When CuO (copper(II) oxide) (space group P4₂/mmc, #131) is calculated with PBEsol, the unit cell volume (Z = 2) is 42.84 Å³.